Compound, Symmetry, Case, Functional, Remark, Result
Ca2SiS4, Pnma, silicon self-interstitial, DD-RSH-CAM, -, E(+4/+2) - E_VBM 1.44 eV; E_CBM - E(+4/+2) 3.84 eV; E(+2/+1) - E_VBM 2.59 eV; E_CBM - E(+2/+1) 2.69 eV; E(+1/0) - E_VBM 2.67 eV; E_CBM - E(+1/0) 2.62 eV
amorphous Si3N4, -, "electrons trapped by the film itself, ⟨…⟩ over sites", HSE06, this method failed its lab check in oxides; a learned potential made the glass, E(0/-1) - E_VBM 3.05 eV; E_CBM - E(0/-1) 1.16 eV; E(-1/-2) - E_VBM 3.02 eV; E_CBM - E(-1/-2) 1.18 eV; E(0/-2) - E_VBM 3.04 eV; E_CBM - E(0/-2) 1.17 eV
hexagonal Li3P, -, phosphorus self-interstitial, r2SCAN with HSE06 band edges, further charges may be stable, E(+3/+1) - E_VBM 0.41 eV; E_CBM - E(+3/+1) 0.89 eV; E(+1/0) - E_VBM 0.60 eV; E_CBM - E(+1/0) 0.70 eV; E(0/-1) - E_VBM 0.65 eV; E_CBM - E(0/-1) 0.65 eV
Zr3O3N2, Cmcm, nitrogen-site carbon, r2SCAN with HSE06 band edges, further charges may be stable, E(+3/-1) - E_VBM 1.60 eV; E_CBM - E(+3/-1) 2.48 eV
c-In2O3, -, indium-site molybdenum paired with indium-site silicon, PBE0, -, E(+4/+3) - E_VBM 1.74 eV; E(+3/+2) - E_VBM 2.64 eV
ordered In0.75Ga0.25P, P-43m, hydrogen interstitial, r2SCAN with HSE06 band edges, -, E(+1/-1) - E_VBM 1.26 eV; E_CBM - E(+1/-1) 0.31 eV
corundum-type Nb2Mg4O9, -, niobium self-interstitial, HSE06, -, E(+1/0) - E_VBM 4.35 eV; E_CBM - E(+1/0) 0.92 eV; E(0/-1) - E_VBM 4.56 eV; E_CBM - E(0/-1) 0.71 eV
C14H14N12O6Zn, P-1, "N vacancy, site 2i at 0.0 0.1 0.24", HSE06, further charges may be stable, E(0/-1) - E_VBM 2.90 eV; E_CBM - E(0/-1) 1.24 eV